Compound, Symmetry, Case, Method, Remark, Result
Mo2ZrO8, C2/m, oxygen self-interstitial (O_i), r2SCAN+rVV10 with HSE06 band edges, -, zero-phonon energy for electron capture at a centre of charge +1 2.85 eV; reorganisation energy λ for electron capture by a centre of charge +1 1.50 eV; mean phonon energy E_ph for capture of an electron by the +1 charge state 65 meV; lower limit of the Huang-Rhys parameter for electron capture at q = +1 22.9; photoluminescence peak energy for radiative recombination of a conduction-band electron with the defect in charge state +1 1.35 eV
BaSiO3, P212121, aluminum dopant on a silicon site (Al_Si), HSE, -, zero-phonon energy for electron capture at a centre of charge 0 5.07 eV; reorganisation energy λ for electron capture by a centre of charge 0 1.75 eV; mean phonon energy E_ph for capture of an electron by the 0 charge state 51 meV; classical electron capture barrier for charge state 0 1.58 eV; photoluminescence peak energy for radiative recombination of a conduction-band electron with the defect in charge state 0 3.32 eV; full width at half maximum of the emission band at 300 K for electron capture at charge 0 0.81 eV
orthorhombic VInO4, -, hydrogen interstitial (H_i), r2SCAN with HSE06 band edges, -, "zero-phonon line energy E_ZPL for capture of a hole by the defect with charge 0 3.32 eV; relaxation energy E_rel (hole capture, initial charge 0) 0.96 eV; mean phonon energy ħω for hole capture at q = 0 80 meV; lower bound on the HR factor for hole capture at charge 0 12.0; crossing-point barrier for nonradiative multiphonon hole capture by the center in charge state 0 1.45 eV; E_em (radiative h⁺ capture, initial charge 0) 2.36 eV"
shcherbinaite (V2O5), -, vanadium self-interstitial, r2SCAN+rVV10 with HSE06 band edges, further charges may be stable, zero-phonon energy for electron capture at a centre of charge +4 1.90 eV; reorganisation energy λ for electron capture by a centre of charge +4 0.46 eV; mean phonon energy E_ph for capture of an electron by the +4 charge state 71 meV; lower limit of the Huang-Rhys parameter for electron capture at q = +4 6.5; classical electron capture barrier for charge state +4 1.11 eV; photoluminescence peak energy for radiative recombination of a conduction-band electron with the defect in charge state +4 1.43 eV